First-principles data

## orthorhombic Ga5MnSc3 in Amm2, No. 38
DFT (r2SCAN) results
energy above the ground-state hull: 19 meV atom⁻¹
cohesive energy: 3.85 eV atom⁻¹
density of states at the Fermi energy: 0.57 per eV per atom
Sommerfeld parameter γ from the bare DOS at EF: 11.97 mJ/(mol K²)
mass per unit volume: 5.62 g/cm³

## trigonal Cd2F9Fr3K in P-3m1, No. 164
DFT (r2SCAN) results
energy above the ground-state hull: 2 meV atom⁻¹
density of states at the Fermi energy: 0.28 per eV per atom
Sommerfeld parameter γ from the bare DOS at EF: 10.1 mJ/(mol K²)
mass per unit volume: 6.21 g/cm³
ΔEf with SOC: -2.585 eV atom⁻¹

## orthorhombic BCr in Cmcm, No. 63
PBEsol+DMFT results
Sommerfeld coefficient γ: 3.998 mJ/(mol K²)

## HfCoCu in Cmcm
DFT (r2SCAN) results
energy above the ground-state hull: 105 meV atom⁻¹
cohesive energy: 5.18 eV atom⁻¹
density of states at the Fermi energy: 0.73 per eV per atom
Sommerfeld parameter γ from the bare DOS at EF: 5.16 mJ/(mol K²)
mass per unit volume: 11.78 g/cm³
ΔEf with SOC: -0.193 eV atom⁻¹

## monoclinic Ni2Y5 in C2/c, No. 15
DFT (r2SCAN) results
energy above the ground-state hull: 6 meV atom⁻¹
cohesive energy: 4.50 eV atom⁻¹
density of states at the Fermi energy: 1.12 per eV per atom
Sommerfeld parameter γ from the bare DOS at EF: 18.48 mJ/(mol K²)
mass per unit volume: 5.20 g/cm³

## Mn2TiTe4 in C2/m
DFT (r2SCAN) results
energy above the ground-state hull: 68 meV atom⁻¹
cohesive energy: 3.52 eV atom⁻¹
density of states at the Fermi energy: 0.35 per eV per atom
Sommerfeld parameter γ from the bare DOS at EF: 5.74 mJ/(mol K²)
mass per unit volume: 6.08 g/cm³
ΔEf with SOC: -0.626 eV atom⁻¹

## orthorhombic MnNiZr in Amm2, No. 38
DFT (r2SCAN) results
energy above the ground-state hull: 29 meV atom⁻¹
cohesive energy: 4.82 eV atom⁻¹
density of states at the Fermi energy: 0.61 per eV per atom
Sommerfeld parameter γ from the bare DOS at EF: 4.32 mJ/(mol K²)
mass per unit volume: 7.45 g/cm³

## Cs3ErTe3 in C2/m
r2SCAN, harmonic results
upper bound over lower bound of the lowest forbidden phonon frequency range (DFT-r2SCAN, 1 if there is none): 1.42
ZPVE (r²SCAN): 12.5 meV atom⁻¹
r²SCAN-calculated S_vib at 298 K: 407.4 J/(mol K)